{"formula": "Mo4CoB3", "sg": "I4/mcm", "xc": "DFT (PBE)", "volume of the conventional unit cell (Z = 4) [Å³]": 354.2}
{"formula": "SrPd2As2", "sg": "P4/nmm", "xc": "SevenNet-l3i5 (machine-learned potential)", "volume of the conventional unit cell (Z = 2) [Å³]": 205.3, "volume per atom [Å³]": 20.53}
{"formula": "K2CaCdSb2", "sg": "P-4m2", "xc": "r2SCAN meta-GGA", "volume of the conventional unit cell [Å³]": 208.7, "number of formula units Z": 1}
{"formula": "SrAgZnGa2", "sg": "I-4m2", "xc": "HSE06 hybrid DFT", "volume of the conventional unit cell (10 atoms) [Å³]": 215.7}
{"formula": "Sc4Al3InO12", "sg": "P-1", "xc": "SevenNet-0+D3(BJ) (machine-learned potential)", "volume of the conventional unit cell [Å³]": 200.8, "number of formula units Z": 1}
{"formula": "Mg2Co5GeC2", "sg": "P4/mbm", "xc": "DFT (PBE)", "volume of the conventional unit cell (Z = 2) [Å³]": 211.0}
{"formula": "GeO2 (germanium dioxide)", "sg": "P6322", "xc": "r2SCAN meta-GGA", "volume of the conventional unit cell (Z = 4) [Å³]": 210.2}
{"formula": "MoMn3S4", "sg": "P-43m", "xc": "r2SCAN meta-GGA", "remark": "doubtful", "volume of the conventional unit cell (Z = 1) [Å³]": 175.0}
{"formula": "HfGe2SiO8", "sg": "P3m1", "xc": "DFT (PBEsol)", "volume of the conventional unit cell (12 atoms) [Å³]": 263.5, "volume per atom [Å³]": 21.96}
{"formula": "ordered Si0.5Ge0.5", "sg": "I-4m2", "xc": "DFT (PBEsol)", "volume of the conventional unit cell (4 atoms) [Å³]": 66.56}
{"formula": "MgAgAs-type LuNiSb", "xc": "r2SCAN meta-GGA", "volume of the conventional unit cell [Å³]": 241.1, "number of atoms in the cell": 12}
{"formula": "UIn", "sg": "P4/mmm", "xc": "PET-OMat-S (machine-learned potential)", "volume of the conventional unit cell (Z = 1) [Å³]": 46.15}
{"formula": "Ga4Al2PAs5", "sg": "R3", "xc": "HSE06 hybrid DFT", "volume of the conventional unit cell (hexagonal axes) [Å³]": 807.5, "number of formula units Z": 3, "volume per atom [Å³]": 22.43}
{"formula": "SrPtAl3", "sg": "Fmm2", "xc": "BLYP", "volume of the conventional unit cell [Å³]": 445.3, "number of atoms in the cell": 20}
{"formula": "SnPbGe10", "sg": "Cm", "xc": "DFT (PBEsol)", "volume of the conventional unit cell (24 atoms) [Å³]": 605.2}
{"formula": "Mg2HfSnO6", "sg": "R3", "xc": "DFT (PBE)", "volume of the conventional unit cell (hexagonal axes) [Å³]": 348.6, "number of formula units Z": 3}
{"formula": "MgMnTa2Se6", "sg": "P1", "xc": "r2SCAN+rVV10", "volume of the conventional unit cell [Å³]": 1372, "number of atoms in the cell": 60}
{"formula": "M'-yttrium tantalate", "xc": "BLYP", "volume of the conventional unit cell (12 atoms) [Å³]": 159.4}
{"formula": "Sr2Ir4SbAs3", "sg": "P-4m2", "xc": "r2SCAN meta-GGA", "volume of the conventional unit cell [Å³]": 195.3, "number of formula units Z": 1, "volume per atom [Å³]": 19.53}
{"formula": "TeSe5", "sg": "P1", "xc": "PBE+D3(BJ)", "volume of the conventional unit cell (Z = 1) [Å³]": 152.9}
{"formula": "wurtzite MgTe", "sg": "P63mc", "xc": "DFT (PBEsol)", "volume of the conventional unit cell [Å³]": 133.7, "number of atoms in the cell": 4}
{"formula": "t-zirconia", "xc": "PW91", "volume of the conventional unit cell [Å³]": 68.49, "number of formula units Z": 2, "volume per atom [Å³]": 11.41}
{"formula": "SrPd2PAs", "sg": "P4mm", "xc": "DFT (PBEsol)", "volume of the conventional unit cell [Å³]": 92.96, "number of atoms in the cell": 5, "volume per atom [Å³]": 18.59}
{"formula": "RhTi4S8", "sg": "C2/m", "xc": "r2SCAN meta-GGA", "volume of the conventional unit cell [Å³]": 462.0, "number of atoms in the cell": 26, "volume per atom [Å³]": 17.77}